Simulation summary

| Formula | Symmetry | Functional | Result |
|---|---|---|---|
| tetragonal Cr<sub>8</sub>B<sub>3</sub>C | P422 | DFT-r2SCAN | unit cell volume 109.2 Å³; number of formula units Z 1 |
| trigonal SrGaSiH | P3m1 | DFT-PBEsol | volume of the unit cell 72.34 Å³; number of formula units Z 1; volume per atom 18.08 Å³ |
| half-Heusler ScAuSn | F-43m | CHGNet 0.3.0 (machine-learned potential) | unit cell volume (12 atoms) 277.5 Å³ |
| A15 Ta3Au | Pm-3n | SCAN | unit cell volume 137.4 Å³; number of formula units Z 2 |
| cubic Sr-Bi compound SrBi<sub>3</sub> | Pm-3m | DFT (LDA) | cell volume V (Z = 1) 120.2 Å³; volume per atom 30.04 Å³ |
| tetragonal lanthanum tantalum oxide LaTaO<sub>4</sub> | P-4m2 | PET-OMAD-S (machine-learned potential) | volume of the unit cell (6 atoms) 75.33 Å³; volume per atom 12.55 Å³ |
| monoclinic silver iridium sulfide AgIrS<sub>2</sub> | P2<sub>1</sub>/m | r2SCAN+rVV10 | unit cell volume (Z = 2) 154.9 Å³; volume per atom 19.36 Å³ |
| tetragonal ordered Mg<sub>0.8</sub>Zn<sub>0.2</sub>O | I4/mmm | SevenNet-l3i5 (machine-learned potential) | unit-cell volume (20 atoms) 195.2 Å³ |
| monoclinic K<sub>2</sub>Al<sub>2</sub>Se<sub>3</sub>S | Pm | DFT-PBEsol | unit cell volume 251.3 Å³; number of atoms in the cell 8 |
| FePd6Pb2 | I4/mmm | DFT-r2SCAN | unit cell volume 609.8 Å³; number of formula units Z 4 |
| tetragonal Pt-Ag-In-Ga compound Pt<sub>4</sub>Ag<sub>2</sub>InGa | P4/mmm | PET-MAD-S 1.6 (machine-learned potential) | cell volume (16 atoms) 258.5 Å³; volume per atom 16.16 Å³ |
| hexagonal Mo-Co-Ni compound Mo<sub>2</sub>Co<sub>3</sub>Ni | P-6m2 | PET-OMat-S (machine-learned potential) | unit-cell volume 74.98 Å³; number of atoms in the cell 6 |
| orthorhombic barium germanide BaGe | Cmcm | DFT-r2SCAN | unit-cell volume (8 atoms) 264.9 Å³ |
| tetragonal Sc-Pd-Sn-Pb compound Sc<sub>4</sub>Pd<sub>4</sub>SnPb | P4/m | DFT-r2SCAN | cell volume V (Z = 1) 192.9 Å³ |
| CuAu3F8 | C2/m | r2SCAN+D3(BJ) | cell volume (Z = 2) 341.3 Å³ |
| monoclinic sodium scandium bromide Na<sub>3</sub>ScBr<sub>6</sub> | P2<sub>1</sub>/c | DFT-r2SCAN | unit-cell volume (Z = 2) 560.0 Å³; volume per atom 28.00 Å³ |
| orthorhombic zirconium copper silver silicide Zr<sub>2</sub>Cu<sub>3</sub>AgSi<sub>4</sub> | C222 | PET-OMAD-S (machine-learned potential) | conventional cell volume (20 atoms) 293.6 Å³ |
| tetragonal Ni-Bi-In compound NiBiIn<sub>4</sub> | P4/mmm | HSE12s+SOC | unit cell volume (Z = 1) 152.6 Å³ |
| orthorhombic strontium zinc oxide SrZn<sub>2</sub>O<sub>3</sub> | Immm | DFT-r2SCAN | conventional cell volume (Z = 2) 147.7 Å³; volume per atom 12.30 Å³ |
| NaLiWO4 | I-4 | DFT-PBEsol | cell volume V (Z = 2) 227.9 Å³ |
| monoclinic Ba<sub>2</sub>Mg<sub>2</sub>As<sub>2</sub>O | C2/m | DFT-r2SCAN | unit cell volume (Z = 2) 338.8 Å³ |
| tetragonal V-Nb-Ir compound V<sub>2</sub>NbIr<sub>3</sub> | P4/mmm | HSEsol | unit cell volume (Z = 1) 83.32 Å³ |
| Rb2Pd3S4 | Fmmm | DFT-r2SCAN | unit cell volume (Z = 4) 900.0 Å³ |
| hexagonal lanthanum ruthenium silicide LaRu<sub>3</sub>Si<sub>2</sub> | P6/mmm | PET-MAD-S 1.6 (machine-learned potential) | unit cell volume 100.0 Å³; number of atoms in the cell 6 |
| hexagonal Tl-Bi compound TlBi<sub>2</sub> | P6/mmm | r2SCAN+rVV10 | cell volume V 93.93 Å³; number of atoms in the cell 3 |
| monoclinic SiGe<sub>5</sub>N<sub>8</sub> | Pm | DFT-r2SCAN | cell volume V 168.2 Å³; number of formula units Z 1 |
| rhombohedral holmium selenide Ho<sub>4</sub>Se<sub>3</sub> | R-3m | r2SCAN+rVV10 | unit cell volume (hexagonal axes) 517.4 Å³; number of formula units Z 3 |
| tetragonal yttrium nickel indium silicide YNiInSi<sub>2</sub> | I-4m2 | DFT-r2SCAN | unit cell volume 175.5 Å³; number of atoms in the cell 10 |
| monoclinic gallium niobium oxide GaNbO<sub>4</sub> | C2/m | PET-OMat-S (machine-learned potential) | conventional cell volume (24 atoms) 313.0 Å³ |
| cubic strontium titanium lead oxide Sr<sub>2</sub>TiPbO<sub>6</sub> | Fm-3m | DFT-PBEsol | cell volume 534.4 Å³; number of atoms in the cell 40 |
| rhombohedral CaGeF<sub>6</sub> | R-3 | DFT-r2SCAN | cell volume (hexagonal axes) 343.2 Å³; number of atoms in the cell 24 |
| monoclinic As<sub>2</sub>SeS<sub>2</sub>O<sub>2</sub> | C2/c | MACE-MPA-0+D3(BJ) (machine-learned potential) | unit cell volume 519.1 Å³; number of atoms in the cell 28 |